First-principles data

## titanium tin carbide MAX phase (Ti2SnC) (#194)
PBEsol, quasi-harmonic to first order, at constant pressure, with the electrons' part, if any results
heat capacity at constant pressure at 300 K by PBEsol: 83.2 J/(mol K)